First-principles data

vdW-DF-cx gives Mn2FeAl (Fm-3m) (remark: not the ground state) a DOS within ~0.4 eV of EF of 1.104 states/eV per atom, an electron spin polarization in an energy window around EF of 28.13 % and a largest local spin magnetic moment μ_spin of 2.545 μ_B. r2SCAN meta-GGA predicts that Fe1 Ir1 (Pm-3m) has a bare plasma frequency ωpl of 2.11 eV, an rms band velocity at the Fermi level of 3.05 ×10⁵ m/s and a resistivity–mean free path product (ρλ) of 39.8 ×10⁻¹⁶ Ω m². r2SCAN meta-GGA gives BaMg2Au4Al (R-3m) a total DOS at the Fermi energy calculated with SOC of 0.41 per eV per atom. HSE06+D3 predicts that Nb1 S4 Tc1 (Pmma) has a calculated minimum direct band gap of 1.76 eV, a density of 5.18 g/cm³ and an E_compound − E_competing phases of -82 meV/atom.